According to r2SCAN and r2SCAN+rVV10, MoCu2S4 (space group P-42m) has a highest linear electro-optical (Pockels) coefficient of 1.27 pm/V, a largest product of the cubed refractive index and the Pockels coefficient of 18.7 pm/V and a largest electro-optic n³r normalised to the permittivity along the field of 2.72 pm/V.

According to r2SCAN and r2SCAN+rVV10, ordered Cd0.75Zn0.25Te (space group P-43m) has a highest linear electro-optical (Pockels) coefficient of 5.88 pm/V, a largest product of the cubed refractive index and the Pockels coefficient of 123 pm/V, a largest electro-optic n³r normalised to the permittivity along the field of 11.7 pm/V and a n of 2.755.